DFT results

CdTe with 25% MgTe, doped with 10^16.7 cm⁻³ Cu and 10^17.4 cm⁻³ O, grown at 700 °C with anion share 0 | VASP (PBEsol) | acceptor level: 0.150 eV